Calculated properties

According to hybrid DFT (HSE06), Cd₂Mg₂SSe₃ [P3m1] has a computed smallest direct gap of 2.301 eV, a shear modulus (Hill average) of 17.25 GPa, a Young's modulus (Hill average) of 46.62 GPa, an elastic constant C11 of 76.82 GPa, an elastic constant C12 of 43.45 GPa and an elastic constant C13 of 36.97 GPa.
At the DD-PBE0 level, wurtzite ZnS [P63mc] (+3% shear strain between [0001] and [11-20]) shows a computed smallest direct gap of 3.438 eV. Experimentally, unstrained ZnS (2H, P63mc) has a band gap of 3.91 eV (2 K, gap at Gamma).